Calculated properties

Calculations on orthorhombic LaNbNi10 (space group Pmmm) with r2SCAN meta-GGA yield a magnetization M of 0.2 Bohr magnetons per atom.